## amorphous Ho0.7Ta0.3O1.8 on 4H-SiC
r²SCAN with hybrid band edges results
remark: a learned potential made the glass; this method failed a lab check: barrier for electrons; 4f levels left out
CBO (Ho0.7Ta0.3O1.8 minus 4H-SiC): 0.417 eV

## Ca4SnS5 (I4)
r2SCAN results
root-mean-square displacement of calcium along the c axis at 298 K: 0.096 angstrom
root-mean-square displacement of calcium perpendicular to the c axis at 298 K: 0.097 angstrom
root-mean-square displacement of tin along the c axis at 298 K: 0.096 angstrom
root-mean-square displacement of tin perpendicular to the c axis at 298 K: 0.113 angstrom
root-mean-square displacement of sulfur along the c axis at 298 K: 0.098 angstrom
root-mean-square displacement of sulfur perpendicular to the c axis at 298 K: 0.096 angstrom